Task: estimate the DFT-r2SCAN result for an interstitial H atom complexed with a Ga dopant on an In site in cubic In2O3.
Answer: E_bind for Ga_{In}^× + H_{i}^• → (Ga_{In}–H_{i})^• (positive if bound) 0.23 eV

Task: estimate the DFT-r2SCAN result for Sc6FeTe2 (P-62m).
Answer: density of states at the Fermi energy 0.84 per eV per atom

Q: What does DFT-r2SCAN give for MgCrNi6 (P4/mmm)?
A: The TMF is 413 K, the Weiss temperature θW is 413 K and the energy span of the magnon dispersion is 152 meV.

Task: estimate the r2SCAN+rVV10 result for BaAgNbSe4 (P21/m).
Answer: occupied Se 4p band centre relative to the VBM -2.24 eV

Q: What does DFT-r2SCAN give for CaBe2N2 (I4/mcm)?
A: The Fröhlich polaron constant α of conduction electrons is 1.47, the polaron binding energy for electrons is 103 meV, the electron polaron effective mass is 0.70 mₑ, the hole Fröhlich parameter αh is 4.06, the hole polaron stabilization energy is 283 meV and the ⟨ħω_LO⟩ is 67 meV.

Task: estimate the r2SCAN+U result for CsFePO4·6H2O (Imm2).
Answer: formation energy per atom -1.45 eV atom⁻¹

Task: estimate the rVV10 result for SnSH2 (Cm).
Answer: average volume per atom 21.5 Å³ per atom

Q: What does GAM give for Co2PdSi2 (P4/mbm)?
A: The formation energy per atom is -0.84 eV atom⁻¹.